r2SCAN gives SnVO$_{5}$P (space group P$\bar{1}$) a total magnetic moment of 2.0 μB/formula unit.
HSE06 predicts that PdSnS (space group P213) has a net magnetic moment of 0.00 μB per formula unit.
MS-PBEl gives GaAl$_{3}$Ru$_{4}$Ti$_{4}$Nb$_{4}$ (space group P$\bar{4}$3m) (remark: another spin order may be lower) a magnetic moment per formula unit of 8.00 μB.
r²SCAN+U predicts that WCa$_{3}$O$_{6}$ (space group R$\bar{3}$c) has a total spin moment per formula unit of 0.00 μB.
r²SCAN+rVV10 predicts that TlBr$_{3}$ (space group I4$_{1}$32) has a magnetic moment of 0.00 μB per formula unit.
r2SCAN gives ZnNi$_{3}$ (space group C2/m) a total spin moment of 1.38 μB per formula unit.
r2SCAN predicts that TiHf$_{4}$N$_{4}$ (space group I4/m) (remark: the magnetic order is undecided) has a total magnetic moment of 0.35 μB/formula unit.
r²SCAN+rVV10 predicts that EuTl$_{2}$P$_{2}$S$_{7}$ (space group P$\bar{1}$) has a net moment of 6.0 μB/formula unit.
r2SCAN gives CdMg$_{3}$S$_{4}$ (space group P$\bar{4}$3m) a magnetic moment of 0.00 μB per formula unit.
r2SCAN predicts that AlTlO$_{3}$ (space group Pnma) has a magnetic moment per formula unit of 0.00 μB.
r²SCAN+U predicts that Na5Fe3O8 (space group C2/m) (remark: the magnetic order is undecided) has a magnetic moment per formula unit of 0.00 μB.
r²SCAN+U gives V$_{2}$P$_{3}$O$_{12}$ (space group C2) (remark: the magnetic order is undecided) a magnetic moment per formula unit of 1.00 μB.
r2SCAN gives Ni$_{5}$Zn (space group Cmmm) a total magnetic moment per formula unit of 2.54 μB.
r2SCAN predicts that Hf$_{2}$SmN$_{3}$ (space group P$\bar{3}$m1) (remark: 4f moments left out) has a magnetic moment per formula unit of 0.00 μB.
r²SCAN+rVV10 gives AlNO$_{4}$ (space group P$\bar{1}$) a magnetic moment of 0.00 μB per formula unit.
r2SCAN predicts that Re$_{4}$SrP$_{2}$ (space group Cmmm) has a total moment μ$_{tot}$ of 0.00 μB per formula unit.
HSE06+D3 predicts that NbI$_{2}$Br$_{2}$ (space group Immm) has a net magnetic moment of 0.00 μB/formula unit.
r2SCAN predicts that Be$_{2}$Ni$_{2}$Mn (space group P4/mmm) (remark: the magnetic order is undecided) has a total magnetic moment of 0.00 μB/formula unit.
r²SCAN+U+rVV10 predicts that MnHgCl$_{6}$ (space group R$\bar{3}$m) has a total magnetic moment per formula unit of 0.00 μB.
r²SCAN+rVV10 gives Hg8Cd7MoTe8S8 (space group P1) a magnetic moment per formula unit of 2.00 μB.
r2SCAN gives Heusler AlHfPd$_{2}$ (space group Fm$\bar{3}$m) a total magnetic moment of 0.00 μB per formula unit.
r2SCAN predicts that La$_{2}$CaS$_{3}$F$_{2}$ (space group R$\bar{3}$m) has a magnetic moment per formula unit of 0.00 μB.
r2SCAN gives TiSrN$_{2}$ (space group I$\bar{4}$2d) a total magnetic moment per formula unit of 0.00 μB.
r2SCAN predicts that MnCN$_{2}$ (space group I$\bar{4}$2d) has a total moment μ$_{tot}$ of 0.00 μB per formula unit.